First-principles data

According to r²SCAN, rhombohedral potassium gold antimonide (K5AuSb2) [R-3m] has a formation energy of -0.60 eV per atom.
According to GGA-PBEsol, Cu2In2SO3 [Cm] has a volume of 14.5 Å³ per atom.
At the r2SCAN with HSE06 band edges level, a vacancy on the Ba sublattice in orthorhombic Ba2Si5N8 [Pmn21] (site 2a at 0 0.12 0, in the growth that favours it most) (remark: further charges may be stable) shows a formation energy with Fermi level at valence band top (charge +2) of 3.53 eV, a formation energy with Fermi level at valence band top (charge 0) of 4.40 eV, a formation energy with Fermi level at valence band top (charge -1) of 4.58 eV and a formation energy with Fermi level at valence band top (charge -2) of 5.78 eV.
At the r²SCAN level, Zr3Zn2O [P4132] shows a states at the Fermi level of 0.69 per eV per atom.